r²SCAN+rVV10 gives monoclinic C7H6N4Zn [C2/c] an electron effective mass m* along a direction tilted 18° from the reciprocal axis a* of 2.2 m₀, an effective mass of electrons along the crystallographic b axis of 2.5 m₀ and a me* at 18° from c of 3.4 m₀. r2SCAN predicts that cubic gallium fluoride [Fd-3m] has a CBM effective mass of 0.53 m₀. HSE06 gives the (101) surface of Rh5AgIn4 [P4/mmm] (9.4 Å film) a DOS near EF (about ±0.2 eV) of 0.329 states/eV per atom. r2SCAN gives tetragonal YAgAu [P4/mmm] a K0 of 95 GPa. r²SCAN+rVV10 predicts that orthorhombic GaSI [Pca21] has a 4s orbital population per Ga atom (occupied states) of 1.0, an occupied Ga 4s band centre relative to the VBM of -7.66 eV, a 4p orbital population per Ga atom (occupied states) of 1.7, a 3p orbital population per S atom (occupied states) of 4.5, a 5p orbital population per I atom (occupied states) of 5.2 and an occupied I 5p band centre relative to the VBM of -1.28 eV. r2SCAN predicts that monoclinic CaLuAgS3 [C2/m] has a 4d orbital population per Ag atom (occupied states) of 9.8, an occupied Ag 4d band centre relative to the VBM of -3.84 eV, a 5d orbital population per Lu atom (occupied states) of 1.9, a 4f orbital population per Lu atom (occupied states) of 14, an occupied Lu 4f band centre relative to the VBM of -4.91 eV and a 3p orbital population per S atom (occupied states) of 5.0. r2SCAN predicts that hexagonal vanadium monosulfide [P-6m2] has a vanadium 3d density of states at the Fermi energy per eV per vanadium atom of 1.29 and a sulfur 3p density of states at the Fermi energy per eV per sulfur atom of 0.080. PBEsol gives hexagonal Zr6RuSe2 [P-62m] a V/N of 19.3 Å3/atom. r2SCAN predicts that quadruple perovskite calcium copper titanate (temperature: 600 K) has a lattice thermal conductivity κL of 3.5 W/(m K), a lattice thermal conductivity κ_pure of isotopically pure material of 3.8 W/(m K), a polycrystalline lattice thermal conductivity (100 nm grain size) of 3.3 W/(m K), a lattice heat diffusivity of 0.92 mm²/s, a ρc_v of 3.83 MJ/(m³ K) and a heat-capacity-weighted anharmonic phonon linewidth as a percentage of frequency of 7.4. r²SCAN+rVV10 gives Cu(111) on a LiTaO3(11−20) (lithium niobate structure) substrate an interlayer distance at the interface of 1.72 Å. evGW@r²SCAN predicts that rhombohedral AgRhS2 [R-3m] has a calculated energy gap of 1.42 eV. r²SCAN+rVV10 predicts that Ba4TiP4 [P-43n] (at 600 K) has a wavenumber below which modes carry 50% of the heat in a polycrystal with 100 nm grains of 28 cm-1 and a wavenumber below which modes carry 90% of the heat in a polycrystal with 100 nm grains of 49 cm-1. r2SCAN gives Sc6Bi3As2Te [C2/m] a tellurium 5p density of states at the Fermi energy per eV per tellurium atom of 0.062. r2SCAN gives tetragonal hafnium tetrachloride [I41/amd] a Γ-point frequency of the computational cell's topmost phonon branch of 357.5 cm-1. r2SCAN gives rhombohedral CaCu3Se3 [R-3] a bare intraband plasma frequency ħω_p of 2.31 eV, a smallest eigenvalue of the unscreened plasma frequency tensor of 1.83 eV, an energy of the lowest-lying plasmon of 1.48 eV, an energy width of the transparent range above the plasmon of 0.41 eV, an αs (opaque sample) of 69 % and a VLT (10 nm film) of 86 %. r²SCAN+DMFT at 600 K with no U on the anions, paramagnetic, from the conductivity under 0.5 eV predicts that orthorhombic YSnRuO6 [Pna21] (double counting: following, bands: r2scan, kelvin: 600, wavelength: 633) (remark: as a metal, which may be false) has a plasma energy from the DMFT conductivity integrated up to 0.5 eV of 0.86 eV. AM05 gives monoclinic Sr4Zn2Sb3P [Cm] (remark: doubtful: it includes the strain energy of another functional's geometry) an enthalpy of formation of -0.87 eV per atom. DD-RSH-CAM gives P_Si in triclinic strontium metasilicate [P-1] (atomic position 2i: 0.27, 0.77, 0.98) a (+1/-1) transition level above the valence band of 6.84 eV and a (+1/-1) transition level below the conduction band of 1.71 eV. r²SCAN+U predicts that triclinic FeNbF6 [P-1] has a frequency-pressure slope of the highest phonon mode of -6.6 cm-1/GPa, a Gruneisen parameter of the highest phonon mode of -0.11, a minimum of −∂ln ωi/∂ln V over modes with ωi ≥ 50 cm-1 of -1.2 and a bulk modulus of elasticity of 11 GPa. r²SCAN+rVV10 gives the NbSe2(0001) (P63/mmc)/GeF2(101) (P212121) interface a d_min (film–substrate) of 3.17 Å and an interface dipole of 0.0347 eV. r2SCAN predicts that hexagonal Ag5Sb [P-62m] has a K0 of 90 GPa. r2SCAN predicts that a (101) slab of triclinic lanthanum hypophosphite [P-1] (H (out of H2O) termination above PO, H, H, H, HO (out of H2O) and PO) has a surface energy of 0.15 J m-2. HSE06 with spin–orbit coupling predicts that electrons in the conduction band of hexagonal Ba3(BO3)(PO4) [P63mc] has a (S²σ/τ)_max at T = 300 K of 3.5 ×10¹⁰ W/(m K² s), a (S²σ/τ)_max at T = 600 K of 8.2 ×10¹⁰ W/(m K² s) and a (S²σ/τ)_max at T = 900 K of 12 ×10¹⁰ W/(m K² s). r2SCAN predicts that tetragonal Cr5B3 [I4/mcm] has an elastic shear modulus of 216 GPa, an E of 526 GPa, a Poisson ratio of 0.22, a mass per unit volume of 6.73 g/cc, a bulk modulus (K) of 311 GPa and a universal anisotropy index A^U of 0.03.